Calculated properties

Cu$_2$Ba$_2$As$_3$ (#63) by r2SCAN+rVV10 → convex hull distance ΔE$_{hull}$ 84 meV/atom, atomisation energy per atom 3.88 eV/atom, D(E$_F$) 0.23 per eV per atom, bare electronic specific heat coefficient γ 3.85 mJ/(mol K²), ρ$_{calc}$ 6.00 g/cc
SnHf$_3$Sr$_4$O$_{12}$ (#2) by r2SCAN meta-GGA → vibrational entropy S$_{vib}$ at T = 50 K 34 J/(mol K), vibrational entropy S$_{vib}$ at T = 100 K 130 J/(mol K), vibrational entropy S$_{vib}$ at T = 200 K 320 J/(mol K), vibrational entropy S$_{vib}$ at T = 298 K 470 J/(mol K), vibrational entropy S$_{vib}$ at T = 600 K 780 J/(mol K), vibrational entropy S$_{vib}$ at T = 1000 K 1026 J/(mol K)